{"formula": "NbRbBr3Cl3", "sg": "R3m", "xc": "r²SCAN+rVV10", "field gradient Vzz (Rb) [×10²¹ V/m²]": 0.35, "field gradient's asymmetry (Rb)": 0.00, "quadrupole coupling size (Rb) [MHz]": 1.14, "highest NQR line (Rb) [MHz]": 0.571, "field gradient Vzz (Nb) [×10²¹ V/m²]": 0.095, "field gradient's asymmetry (Nb)": 0.00}